{"formula": "VRh", "sg": "Cmmm", "case": "+4.5% biaxial strain in the (100) plane", "xc": "SevenNet-0 (machine-learned potential)", "strain energy [meV per atom]": 31.45, "average in-plane stress (tensile positive) [GPa]": 8.354}
{"formula": "NiSi2", "sg": "Fm-3m", "case": "-0.75% biaxial strain in the (110) plane", "xc": "CHGNet 0.3.0 (machine-learned potential)", "strain energy [meV per atom]": -0.952, "average in-plane stress (tensile positive) [GPa]": 0.601}
{"formula": "HgSe", "sg": "Pnma, #62", "case": "biaxially strained by -2.25% in the (100) plane, cell otherwise fixed", "xc": "PET-OMAD-S+D3(BJ) (machine-learned potential)", "remark": "doubtful: it relaxed to a cell whose proportions differ from the given one's by over 8%", "strain energy [meV per atom]": 8.001, "average in-plane stress (tensile positive) [GPa]": -2.412}
{"formula": "hexagonal Ge₂Bi₂Te₅", "case": "(0001) in-plane biaxial strain of -1.6%", "xc": "LDA", "strain energy [meV per atom]": 4.077, "average in-plane stress (tensile positive) [GPa]": -1.409}
{"formula": "Cu4ZrS4", "sg": "I-42m", "case": "-1.6% biaxial strain in the (110) plane", "xc": "r²SCAN", "strain energy [meV per atom]": 4.471, "average in-plane stress (tensile positive) [GPa]": -2.497}
{"formula": "Ge₂SiC", "sg": "Pmm2, #25", "case": "(001) in-plane biaxial strain of +1.5%", "xc": "r²SCAN", "remark": "doubtful: the k-mesh, or the interpolation on it, may be too coarse", "strain energy [meV per atom]": 4.639, "average in-plane stress (tensile positive) [GPa]": 3.036}